Calculated properties

When Na2O2 (space group P-62m) is calculated with r²SCAN, the magnetization M is 0.00 μ_B/atom. We ran r2SCAN+U shifted to the HSE06 gap on FeGe2O4 (space group Imma) and found that its calculated onset–gap separation (E_onset − E_gap) is 0.68 eV, its lowest photon energy with direct absorption coefficient α_dir ≥ 10 μm⁻¹ is 2.68 eV, its coefficient of direct absorption for 589 nm light is 0.00 per μm and its ideal PCE at 0.5 μm absorber thickness (direct transitions only) is 10.6 %. We ran r2SCAN-L on Sc3AuGa3Si2 (scandium gold gallium silicide) (space group P-62m) and found that its volume per atom is 17.4 A^3/atom. When the (110) surface of MnNiSn (space group F-43m) (8.2 Å film) is calculated with r2SCAN+rVV10, the E_surf is 1.53 J m-2.